First-principles data

| Crystal | Space group | Functional | Result |
|---|---|---|---|
| trigonal Cs3Bi2I6Cl3 | P-3m1, #164 | DFT-r2SCAN | conventional cell volume 608.7 Å³; number of formula units Z 1; volume per atom 43.48 Å³ |
| SrCo2Al3 | P6/mmm | DFT-PBEsol | conventional cell volume 99.35 Å³; number of formula units Z 1 |